At the GGA-PBEsol level, MnPt7 (R-3m) shows a cell volume V (hexagonal axes) of 356.1 Å³ and a number of atoms in the cell of 24.